Computed values

r2SCAN with HSE06 band edges run on Mg2OSe (Pmmn, No. 59), aluminum replacing magnesium, Wyckoff 2b, (x, y, z) = (0.25, 0.75, 0.45) (remark: further charges may be stable) finished: unpaired electrons (charge +1) = 0.00, unpaired electrons (charge 0) = 1
r2SCAN with HSE06 band edges run on Sc2Mo3O12 (Pbcn), Mg on Sc's site finished: unpaired electrons (charge +1) = 0.00, unpaired electrons (charge 0) = 1, unpaired electrons (charge -1) = 0.00
r2SCAN+rVV10 with HSE06 band edges run on TiTlLi3S4 (P-43m, No. 215), niobium replacing titanium finished: unpaired electrons (charge +1) = 0.00, unpaired electrons (charge 0) = 1, unpaired electrons (charge -1) = 2
r2SCAN with HSE06 band edges run on WSr3O6 (R-3, No. 148), tungsten on the strontium site (remark: further charges may be stable) finished: unpaired electrons (charge +4) = 0.00, unpaired electrons (charge +3) = 1
r2SCAN with HSE06 band edges run on BaGa2Ge2O8 (P21/c), Ge on Ga's site, site 4e at 0.07 0.69 0.06 finished: unpaired electrons (charge +1) = 0.00, unpaired electrons (charge 0) = 1, unpaired electrons (charge -1) = 0.00
r2SCAN+rVV10 with HSE06 band edges run on Al2CaBa2P4 (C2/m, No. 12), vanadium replacing aluminum finished: unpaired electrons (charge +2) = 0.00, unpaired electrons (charge +1) = 1, unpaired electrons (charge 0) = 2
r2SCAN with HSE06 band edges run on cristobalite-type BPO4 (I-4), N on O's site finished: unpaired electrons (charge +1) = 2, unpaired electrons (charge 0) = 1, unpaired electrons (charge -1) = 0.00
r2SCAN with HSE06 band edges run on Mo2O11P2 (Pnma, No. 62), niobium replacing molybdenum, direct coordinates 0.25 0.25 0.48, Wyckoff symbol 4c finished: unpaired electrons (charge +2) = 1, unpaired electrons (charge +1) = 0.00, unpaired electrons (charge -1) = 0.00
r2SCAN+rVV10 with HSE06 band edges run on SnAl4Se7 (Pc, No. 7), selenium on the tin site finished: unpaired electrons (charge +2) = 0.00, unpaired electrons (charge +1) = 1, unpaired electrons (charge 0) = 0.00, unpaired electrons (charge -1) = 1, unpaired electrons (charge -2) = 0.00, unpaired electrons (charge -4) = 0.00
r2SCAN with HSE06 band edges run on scheelite-type VLuO4 (I4_1/a, No. 88), vacancy on the lutetium sublattice (remark: further charges may be stable) finished: unpaired electrons (charge +2) = 1, unpaired electrons (charge +1) = 0.00, unpaired electrons (charge -1) = 0.00, unpaired electrons (charge -3) = 0.00
r2SCAN+rVV10 with HSE06 band edges run on tungstenite (WS2) (P6_3/mmc, No. 194), chlorine replacing sulfur finished: unpaired electrons (charge +1) = 0.00, unpaired electrons (charge 0) = 1, unpaired electrons (charge -1) = 0.00
r2SCAN with HSE06 band edges run on Sc2Se2S (C2/m), Fe on Sc's site, site 4g at 0 0.34 0 finished: unpaired electrons (charge +1) = 4, unpaired electrons (charge 0) = 5, unpaired electrons (charge -1) = 4
r2SCAN with HSE06 band edges run on Lu2ZrO5 (Cmcm), Cl on O's site, site 8f at 0 0.05 0.62 finished: unpaired electrons (charge +1) = 0.00, unpaired electrons (charge 0) = 1, unpaired electrons (charge -1) = 0.00
r2SCAN+rVV10 with HSE06 band edges run on ZnTe, interstitial tungsten atom finished: unpaired electrons (charge +3) = 3, unpaired electrons (charge +2) = 2, unpaired electrons (charge +1) = 1, unpaired electrons (charge 0) = 0.00
r2SCAN with HSE06 band edges run on Be2TeSe (I-42d), Te vacancy finished: unpaired electrons (charge +2) = 0.00, unpaired electrons (charge +1) = 1, unpaired electrons (charge 0) = 0.00, unpaired electrons (charge -2) = 0.00
r2SCAN with HSE06 band edges run on Ca2Ge7O16 (P-4b2), interstitial H finished: unpaired electrons (charge +1) = 0.00, unpaired electrons (charge 0) = 1, unpaired electrons (charge -1) = 0.00